Computed values

With DFT-r2SCAN, we obtain for Ti2HfMoC4 (space group C2/m) (+1.5% biaxial strain in the (001) plane) a longest Mo bond length in the first coordination shell of 2.235 Å and an out-of-plane strain ε⊥ for the (001) orientation of -0.732 %. With DFT-r2SCAN, we obtain for TiMo4Al (space group C2/m) (+1.5% uniaxial strain along [001]) a longest Mo bond length in the first coordination shell of 3.252 Å and an avg. transverse strain εT of -0.433 %.